Calculated properties

Within DFT (r2SCAN), Mg$_{2}$In$_{5}$ (C2/c, No. 15) is found to have a reflectance (λ = 450 nm) of 91 %, a reflectance (λ = 550 nm) of 91 %, a reflectance (λ = 633 nm) of 91 % and a reflectance (λ = 650 nm) of 91 %.
Y2Au2Al3 (C2/m) was studied in DFT (r2SCAN), where its reflectance (λ = 450 nm) equals 52 %, its reflectance (λ = 550 nm) equals 56 %, its reflectance (λ = 633 nm) equals 59 % and its reflectance (λ = 650 nm) equals 59 %.
Within DFT (r2SCAN), La$_{2}$Ir$_{4}$GaAs$_{3}$ (P$\bar{4}$m2, No. 115) is found to have a reflectance (λ = 450 nm) of 45 %, a reflectance (λ = 550 nm) of 43 %, a reflectance (λ = 633 nm) of 46 % and a reflectance (λ = 650 nm) of 47 %.
Within DFT (r2SCAN), Ag3Ga2Al6 (R-3m) is found to have a reflectance (λ = 450 nm) of 86 %, a reflectance (λ = 550 nm) of 86 %, a reflectance (λ = 633 nm) of 86 % and a reflectance (λ = 650 nm) of 86 %.